Computed values

Mg2Sr2Sb3 (C2/m) | r2SCAN+rVV10 | elastic shear modulus 26 GPa | Young's modulus 64 GPa
antifluorite Li2S (Fm-3m) | r2SCAN+rVV10 | elastic shear modulus 36 GPa | Young's modulus 84 GPa
Zn2Ca2Si3 (Cmcm) | r²SCAN | elastic shear modulus 44.4 GPa | Young's modulus 110 GPa | lateral contraction ratio ν 0.24 | ρ_calc 3.67 g/cc | bulk modulus of elasticity 68.9 GPa | universal anisotropy 0.39
Ir5Ni5La2 (Pmmm) | r²SCAN | elastic shear modulus 84.9 GPa | Young's modulus 223 GPa | lateral contraction ratio ν 0.32 | ρ_calc 13.4 g/cc | bulk modulus of elasticity 201 GPa | universal anisotropy 0.10
GaIr4Mn (P-3m1) | r²SCAN | elastic shear modulus 144 GPa | Young's modulus 368 GPa
IrRu3La2 (R-3m) | r²SCAN | elastic shear modulus 13.5 GPa | Young's modulus 39.4 GPa | lateral contraction ratio ν 0.46 | ρ_calc 11.3 g/cc | bulk modulus of elasticity 159 GPa | universal anisotropy 7.5
C16H14O2 (P2_1) | r2SCAN+rVV10 | elastic shear modulus 5.1 GPa | Young's modulus 13.4 GPa | lateral contraction ratio ν 0.31 | ρ_calc 1.35 g/cc | bulk modulus of elasticity 11.4 GPa | universal anisotropy 1.6
MnSeO3 (Pnma) | r2SCAN+rVV10 | elastic shear modulus 45 GPa | Young's modulus 116 GPa
Bi6BaRb (Fm-3m) | r2SCAN+rVV10 | elastic shear modulus 17 GPa | Young's modulus 44 GPa
Hf2BSb (P63/mmc) | r²SCAN | elastic shear modulus 71 GPa | Young's modulus 180 GPa
AgSn2Sb (R-3m) | r2SCAN+rVV10 | elastic shear modulus 19.4 GPa | Young's modulus 52.7 GPa | lateral contraction ratio ν 0.36 | ρ_calc 7.54 g/cc | bulk modulus of elasticity 60.8 GPa | universal anisotropy 6.4
UO3 (P-3m1) | r2SCAN+rVV10 | elastic shear modulus 33.6 GPa | Young's modulus 83.9 GPa
La2SiO4Se (Pbcm) | r²SCAN | elastic shear modulus 49.6 GPa | Young's modulus 128 GPa | lateral contraction ratio ν 0.29 | ρ_calc 5.74 g/cc | bulk modulus of elasticity 104 GPa | universal anisotropy 0.15 [experimental value: density = 5.813 g/cm³ (orthorhombic, single crystal, 111 K, calculated from X-ray cell)]
Nb5Ta4 (I4/mmm) | r²SCAN | elastic shear modulus 46.7 GPa | Young's modulus 129 GPa | lateral contraction ratio ν 0.39 | ρ_calc 12.2 g/cc | bulk modulus of elasticity 188 GPa | universal anisotropy 0.24
AgGdSi (P-62m) | r²SCAN | elastic shear modulus 54.8 GPa | Young's modulus 137 GPa | lateral contraction ratio ν 0.25 | ρ_calc 7.95 g/cc | bulk modulus of elasticity 90.3 GPa | universal anisotropy 0.19
α-V2Zn2O7 | r2SCAN+rVV10 | elastic shear modulus 32 GPa | Young's modulus 81 GPa
Ta2N3F (C2/m) | r²SCAN | elastic shear modulus 43 GPa | Young's modulus 119 GPa
orthorhombic perovskite InBiO3 (Pna2_1) | r2SCAN+rVV10 | elastic shear modulus 50 GPa | Young's modulus 131 GPa
HfZr6Zn2 (P-1) | r²SCAN | elastic shear modulus 29.4 GPa | Young's modulus 79.9 GPa | lateral contraction ratio ν 0.36 | ρ_calc 7.57 g/cc | bulk modulus of elasticity 95.0 GPa | universal anisotropy 3.4
Pd3LaGe (I4mm) | r²SCAN | elastic shear modulus 34.5 GPa | Young's modulus 94.5 GPa | lateral contraction ratio ν 0.37 | ρ_calc 9.15 g/cc | bulk modulus of elasticity 120 GPa | universal anisotropy 0.18
Ba2MgZn3Sn4 (P-4m2) | r²SCAN | elastic shear modulus 30.7 GPa | Young's modulus 75.9 GPa | lateral contraction ratio ν 0.24 | ρ_calc 6.10 g/cc | bulk modulus of elasticity 48.4 GPa | universal anisotropy 0.22
La4IrSi3 (Pmm2) | r²SCAN | elastic shear modulus 25.3 GPa | Young's modulus 67.7 GPa | lateral contraction ratio ν 0.34 | ρ_calc 6.74 g/cc | bulk modulus of elasticity 68.4 GPa | universal anisotropy 0.87
Pd2SrBa2 (P4/mbm) | r²SCAN | elastic shear modulus 15.2 GPa | Young's modulus 38.9 GPa | lateral contraction ratio ν 0.28 | ρ_calc 5.75 g/cc | bulk modulus of elasticity 29.9 GPa | universal anisotropy 0.33
CuFe3Hf4 (P4/mmm) | r²SCAN | elastic shear modulus 67.0 GPa | Young's modulus 174 GPa | lateral contraction ratio ν 0.30 | ρ_calc 12.4 g/cc | bulk modulus of elasticity 143 GPa | universal anisotropy 0.11